First-principles data

At the rVV10 level, F2I2Ru (Cmmm) shows a unit cell volume (Z = 2) of 220.2 Å³.
At the r²SCAN level, Br6O18PtRb2 (R-3) shows a conventional cell volume (hexagonal axes) of 1300 Å³ and a number of formula units Z of 3.